Calculated properties

With r2SCAN with HSE06 band edges, we obtain for Cl on O's site in CaSe2O5 in Pbca (site 8c at 0.1 0.52 0.18) a PL band width W(300 K) for electron capture by the +1 state of 0.73 eV.

Calculations on antisite Ta on the Mg sublattice (Ta(Mg)) in trirutile magnesium ditantalate with r2SCAN with HSE06 band edges (remark: further charges may be stable) yield a full width at half maximum of the emission band at 300 K for hole capture at charge +2 of 0.72 eV.